DFT results

When KNiBr3 (space group P63/mmc) is calculated with r2SCAN+U+rVV10, the distance between the nearest nickel and bromine atoms is 2.55 Å and the distance between the nearest potassium and bromine atoms is 3.60 Å. We ran r2SCAN+rVV10 on AuTeCl7 (space group P-1) and found that its distance between the nearest gold and chlorine atoms is 2.29 Å and its distance between the nearest tellurium and chlorine atoms is 2.33 Å. We ran r2SCAN+rVV10 on SmDyBr3 (samarium dysprosium bromide) (space group C2/m) and found that its distance between the nearest samarium and bromine atoms is 2.88 Å and its distance between the nearest dysprosium and bromine atoms is 2.89 Å. When CsSc3F10 (cesium scandium fluoride) (space group Pmma) is calculated with r2SCAN meta-GGA, the distance between the nearest scandium and fluorine atoms is 2.01 Å and the distance between the nearest cesium and fluorine atoms is 3.00 Å.